Calculated properties

According to SevenNet-0 (machine-learned potential), Ca2BiF in P4/nmm has a unit cell volume (Z = 2) of 202.1 Å³.

According to HSE, wurtzite CdTe in P63mc has a volume of the unit cell (Z = 2) of 141.5 Å³ and a volume per atom of 35.37 Å³.

According to r2SCAN+rVV10, SiSeS in C2/m has a cell volume V of 315.1 Å³, a number of formula units Z of 4 and a volume per atom of 26.26 Å³.

At the r²SCAN level, Ag2CuAu9 in C2/m shows a cell volume V of 409.7 Å³, a number of atoms in the cell of 24 and a volume per atom of 17.07 Å³.

At the GGA-PBE level, Cd4CBr4 in I4/mmm shows a cell volume V (Z = 2) of 405.5 Å³.

At the rSCAN level, B2 NiAl in Pm-3m shows a volume of the conventional unit cell of 23.39 Å³ and a number of atoms in the cell of 2.

According to PBE+U, MnCoFe4O8 in F-43m has a unit cell volume of 629.4 Å³ and a number of formula units Z of 4.

At the SevenNet-0 (machine-learned potential) level, Ni3AgIn2 in I4mm shows a unit cell volume (Z = 2) of 195.8 Å³ and a volume per atom of 16.32 Å³.

At the PET-OMAD-S (machine-learned potential) level, α-PbO2-type TiO2 shows a unit cell volume (12 atoms) of 121.5 Å³.

According to r²SCAN, GdRh2GeSi in I4mm has a cell volume of 169.9 Å³ and a number of formula units Z of 2.

At the r²SCAN level, GaAlSe2 in Pnma shows a cell volume V of 394.3 Å³ and a number of formula units Z of 4.

At the r2SCAN+rVV10 level, Ba4PbBi3O12 in R-3 shows a volume of the unit cell (hexagonal axes, Z = 3) of 972.6 Å³.